DFT results

According to Boltzmann equation in r2SCAN, trigonal yttrium oxysulfide (temperature: 300) has an average κL (r2SCAN, 300 K) of 15.85 W m⁻¹ K⁻¹, a lattice thermal conductivity along the least conductive direction at 300 K (BTE, r2SCAN) of 12.54 W m⁻¹ K⁻¹, a κph anisotropy ratio (max/min, 300 K, r2SCAN-BTE) of 1.39, a mean relative phonon linewidth at 300 K (r2SCAN) of 1.1 % and a fractional contribution of intermode tunnelling to κph at T = 300 K from the phonon Boltzmann equation in r2SCAN of 0.78 %.

At the Boltzmann equation in r2SCAN level, Ruddlesden–Popper Ba3Sn2O7 (temperature: 300) shows an average κL (r2SCAN, 300 K) of 5.3 W m⁻¹ K⁻¹, a lattice thermal conductivity along the least conductive direction at 300 K (BTE, r2SCAN) of 3.36 W m⁻¹ K⁻¹, a κph anisotropy ratio (max/min, 300 K, r2SCAN-BTE) of 1.87, a r2SCAN BTE mode-averaged phonon linewidth normalized by frequency at 300 K of 2.40 % and a fractional contribution of intermode tunnelling to κph at T = 300 K from the phonon Boltzmann equation in r2SCAN of 5.00 %.

According to Boltzmann equation in r2SCAN, GeRe2O6 (space group P-31m, #162) (temperature: 300) has an average κL (r2SCAN, 300 K) of 37.7 W m⁻¹ K⁻¹, a lattice thermal conductivity along the least conductive direction at 300 K (BTE, r2SCAN) of 34.48 W m⁻¹ K⁻¹, a κph anisotropy ratio (max/min, 300 K, r2SCAN-BTE) of 1.14, a r2SCAN BTE mode-averaged phonon linewidth normalized by frequency at 300 K of 0.40 % and a fractional contribution of intermode tunnelling to κph at T = 300 K from the phonon Boltzmann equation in r2SCAN of 0.00 %.